* Cl2CuO2Sr2 in I4/mmm, T = 300 K: DFT-r2SCAN third-order force as a percentage of the second-order force for classical thermal displacements 17, four-phonon share of heat-carrying phonon scattering in per cent 9, percentage contribution of tunneling to thermal conductivity 5
* Al2Ca4O11Si2 in C2, T = 600 K: DFT-r2SCAN third-order force as a percentage of the second-order force for classical thermal displacements 19, four-phonon share of heat-carrying phonon scattering in per cent 22, percentage contribution of tunneling to thermal conductivity 51
* Cr2S4V in Cm, T = 300 K: DFT-r2SCAN third-order force as a percentage of the second-order force for classical thermal displacements 17, four-phonon share of heat-carrying phonon scattering in per cent 3, percentage contribution of tunneling to thermal conductivity 1
* AgGeS7Y3 in P63, T = 300 K: DFT-r2SCAN third-order force as a percentage of the second-order force for classical thermal displacements 17, four-phonon share of heat-carrying phonon scattering in per cent 9, percentage contribution of tunneling to thermal conductivity 18
* BiFeSe in Pbca, T = 300 K: DFT-r2SCAN third-order force as a percentage of the second-order force for classical thermal displacements 24, four-phonon share of heat-carrying phonon scattering in per cent 5, percentage contribution of tunneling to thermal conductivity 4
* tetragonal SeTl, T = 300 K: r2SCAN+rVV10 third-order force as a percentage of the second-order force for classical thermal displacements 24, four-phonon share of heat-carrying phonon scattering in per cent 33, percentage contribution of tunneling to thermal conductivity 14
* Mg2ZnSeS2 in Cmc21, at 300 K: DFT-r2SCAN third-order force as a percentage of the second-order force for classical thermal displacements 21, four-phonon share of heat-carrying phonon scattering in per cent 9, percentage contribution of tunneling to thermal conductivity 1
* Bi2ClO4Y in P4/mmm, T = 300 K: DFT-r2SCAN third-order force as a percentage of the second-order force for classical thermal displacements 15, four-phonon share of heat-carrying phonon scattering in per cent 9, percentage contribution of tunneling to thermal conductivity 4
* AgAlO4Zn2 in I-42m, T = 300 K: DFT-r2SCAN third-order force as a percentage of the second-order force for classical thermal displacements 20, four-phonon share of heat-carrying phonon scattering in per cent 23, percentage contribution of tunneling to thermal conductivity 5
* MgZnPdF6 in P-31c, at 300 K: DFT-r2SCAN third-order force as a percentage of the second-order force for classical thermal displacements 22, four-phonon share of heat-carrying phonon scattering in per cent 7, percentage contribution of tunneling to thermal conductivity 6
* cubic BaO3Sn, T = 300 K: DFT-r2SCAN third-order force as a percentage of the second-order force for classical thermal displacements 15, four-phonon share of heat-carrying phonon scattering in per cent 12, percentage contribution of tunneling to thermal conductivity 4
* AgCaSb in Pnma, T = 300 K: DFT-r2SCAN third-order force as a percentage of the second-order force for classical thermal displacements 23, four-phonon share of heat-carrying phonon scattering in per cent 26, percentage contribution of tunneling to thermal conductivity 22
* La2Mn2O3Se2 in I4/mmm, T = 300 K: DFT-r2SCAN third-order force as a percentage of the second-order force for classical thermal displacements 16, four-phonon share of heat-carrying phonon scattering in per cent 18, percentage contribution of tunneling to thermal conductivity 9
* Br6CrRh in C2, T = 300 K: r2SCAN+U+rVV10 third-order force as a percentage of the second-order force for classical thermal displacements 17, four-phonon share of heat-carrying phonon scattering in per cent 7, percentage contribution of tunneling to thermal conductivity 1
* FrI3Zn in Cmc21, T = 300 K: r2SCAN+rVV10 third-order force as a percentage of the second-order force for classical thermal displacements 27, four-phonon share of heat-carrying phonon scattering in per cent 25, percentage contribution of tunneling to thermal conductivity 29
* NaMnO2 in Pmmn, at 300 K: r2SCAN+U third-order force as a percentage of the second-order force for classical thermal displacements 16, four-phonon share of heat-carrying phonon scattering in per cent 18, percentage contribution of tunneling to thermal conductivity 3
* 6H-perovskite Ba3O9Sb2Zn, T = 300 K: DFT-r2SCAN third-order force as a percentage of the second-order force for classical thermal displacements 16, four-phonon share of heat-carrying phonon scattering in per cent 21, percentage contribution of tunneling to thermal conductivity 23
* B2FeO6Sn in P-1, T = 600 K: r2SCAN+U third-order force as a percentage of the second-order force for classical thermal displacements 18, four-phonon share of heat-carrying phonon scattering in per cent 8, percentage contribution of tunneling to thermal conductivity 6
* Li8PtO6 in R-3, at 300 K: DFT-r2SCAN third-order force as a percentage of the second-order force for classical thermal displacements 19, four-phonon share of heat-carrying phonon scattering in per cent 10, percentage contribution of tunneling to thermal conductivity 16
* Ga2MnS4 in I-4, T = 300 K: DFT-r2SCAN third-order force as a percentage of the second-order force for classical thermal displacements 19, four-phonon share of heat-carrying phonon scattering in per cent 9, percentage contribution of tunneling to thermal conductivity 1
* Dy3GaNiS7 in P63, T = 600 K: DFT-r2SCAN third-order force as a percentage of the second-order force for classical thermal displacements 26, four-phonon share of heat-carrying phonon scattering in per cent 10, percentage contribution of tunneling to thermal conductivity 25
* Fe2La2S5 in Cmc21, T = 300 K: DFT-r2SCAN third-order force as a percentage of the second-order force for classical thermal displacements 19, four-phonon share of heat-carrying phonon scattering in per cent 20, percentage contribution of tunneling to thermal conductivity 35
* defect stannite Ga2Se4Zn, T = 600 K: DFT-r2SCAN third-order force as a percentage of the second-order force for classical thermal displacements 25, four-phonon share of heat-carrying phonon scattering in per cent 14, percentage contribution of tunneling to thermal conductivity 3
* KNa2RbS2 in P4mm, T = 300 K: r2SCAN+rVV10 third-order force as a percentage of the second-order force for classical thermal displacements 24, four-phonon share of heat-carrying phonon scattering in per cent 14, percentage contribution of tunneling to thermal conductivity 8